| formula | symmetry | system | theory | remark | result | measured |
|---|---|---|---|---|---|---|
| YRuPO | P4/nmm | +0.5% biaxial strain in the (001) plane | PBEsol+DMFT | - | electronic heat capacity coefficient γ 4.032 mJ/(mol K²) | - |
| monoclinic Nb3V5Ir4B8 (niobium vanadium iridium boride) | No. 6 | - | r²SCAN | - | energy above hull 81 meV/atom; cohesive energy 6.78 eV/atom; states at Fermi level 0.51 per eV per atom; unenhanced Sommerfeld coefficient 24.2 mJ/(mol K²); density 10.64 g/cm³; formation energy with spin-orbit coupling -0.751 eV/atom | - |
| W3NbSe8 | P-6m2 | - | PBEsol+DMFT | - | electronic heat capacity coefficient γ 8.15 mJ/(mol K²) | - |
| tetragonal Ni-Ir compound Ni5Ir3 | No. 123 | - | r²SCAN | - | energy above hull 75 meV/atom; cohesive energy 5.52 eV/atom; states at Fermi level 1.21 per eV per atom; unenhanced Sommerfeld coefficient 22.80 mJ/(mol K²); density 14.95 g/cm³; formation energy with spin-orbit coupling 0.055 eV/atom | - |
| a-As–Sb–Se (23 at.% As, 23 at.% Sb and 54 at.% Se) | - | - | r²SCAN+rVV10 | a learned potential made the glass | vibrational entropy at 300 K 5.23 k_B per atom; zero-point energy 23.8 meV/atom | - |
| monoclinic Zr-Ru compound Zr5Ru | No. 12 | - | PBEsol+DMFT | - | electronic heat capacity coefficient γ 18.750 mJ/(mol K²) | - |
| rhombohedral Ca2Rh3As (calcium rhodium arsenide) | No. 166 | +1% (0001) biaxial strain | PBEsol+DMFT | - | electronic heat capacity coefficient γ 8.742 mJ/(mol K²) | - |
| orthorhombic LuFeC2 (lutetium iron carbide) | No. 38 | - | r²SCAN | - | energy above hull 48 meV/atom; cohesive energy 6.32 eV/atom; states at Fermi level 0.41 per eV per atom; unenhanced Sommerfeld coefficient 3.92 mJ/(mol K²); density 9.16 g/cm³ | - |
| ThCr2Si2-type LaCo2P2 | No. 139 | - | PBEsol+DMFT | - | electronic heat capacity coefficient γ 24.650 mJ/(mol K²) | Sommerfeld coefficient 19 mJ/(mol K²) (single crystal, C/T vs T^2 plot) |
| monoclinic Ca-Pt-Sn compound Ca2PtSn3 | No. 8 | - | r²SCAN | - | energy above hull 66 meV/atom; cohesive energy 3.98 eV/atom; states at Fermi level 0.42 per eV per atom; unenhanced Sommerfeld coefficient 5.88 mJ/(mol K²); density 6.93 g/cm³; formation energy with spin-orbit coupling -0.699 eV/atom | - |
| cubic Hf-Au-Ni compound HfAuNi4 | No. 216 | - | PBEsol+DMFT | - | electronic heat capacity coefficient γ 13.368 mJ/(mol K²) | - |
| tetragonal Ru-Cu-Ga compound RuCuGa2 | No. 123 | - | r²SCAN | - | energy above hull 102 meV/atom; cohesive energy 4.19 eV/atom; states at Fermi level 0.29 per eV per atom; unenhanced Sommerfeld coefficient 2.76 mJ/(mol K²); density 9.42 g/cm³ | - |